Calculated properties

According to PBEsol, Mo₂O₃ (R-3c) has a unit-cell volume (hexagonal axes) of 309.9 Å³ and a number of formula units Z of 6.

According to PBE, CsPbCl3 (I4/mcm) has a cell volume of 734.5 Å³ and a number of formula units Z of 4.

At the r2SCAN level, FeLaAs₂ (P2₁/m) shows a volume of the conventional unit cell (8 atoms) of 168.8 Å³ and a volume per atom of 21.10 Å³.

According to r2SCAN, SnNa₂S₃ (P2₁) has a unit cell volume of 282.5 Å³, a number of atoms in the cell of 12 and a volume per atom of 23.54 Å³.

At the SevenNet-l3i5 (machine-learned potential) level, InNi₆Mn (P4/mmm) shows a conventional cell volume of 95.00 Å³ and a number of formula units Z of 1.

At the PBEsol level, ScAuO₂ (R-3m) shows a cell volume V (hexagonal axes) of 163.2 Å³ and a number of atoms in the cell of 12.

At the PET-OMat-S (machine-learned potential) level, HfWO4 (P21) (remark: doubtful: it relaxed to a cell whose proportions differ from the given one's by over 8%) shows a unit-cell volume (12 atoms) of 139.9 Å³.

According to r2SCAN, TaIr5Al4 (P4/mmm) has a cell volume V (Z = 1) of 138.7 Å³.

According to LDA, Sb₄Se₄TeS (P2/m) has a unit cell volume of 256.5 Å³ and a number of formula units Z of 1.

At the PBEsol level, Zn₅PdPt₄ (P4/mmm) shows a cell volume V (10 atoms) of 139.0 Å³ and a volume per atom of 13.90 Å³.

According to r²SCAN+rVV10, AgSr₂LiSb₂ (P-6m2) has a cell volume V (6 atoms) of 167.5 Å³.

According to PBEsol, CuAgS (Cmcm) has a unit-cell volume (Z = 4) of 211.5 Å³.

According to r2SCAN, Nd2Ti2O7 (P21/c) has a cell volume (44 atoms) of 545.2 Å³ and a volume per atom of 12.39 Å³.

At the LDA level, Ba2Hg2O3I2 (C2/m) shows a volume of the conventional unit cell of 885.2 Å³, a number of formula units Z of 4 and a volume per atom of 24.59 Å³.

At the r2SCAN level, Cd₃Hg₂Te₅ (R3m) shows a cell volume V (hexagonal axes) of 1063 Å³ and a number of formula units Z of 3.

At the HSE06 level, L21 AlNbNi₂ shows a cell volume of 209.3 Å³ and a number of atoms in the cell of 16.